Crystal & Space group & Functional & Conventional cell volume [Å³] & Number of atoms in the cell \\
\hline
orthorhombic Mg₂MnH₇ & Fmm2, No. 42 & r²SCAN & 290.4 & 40 \\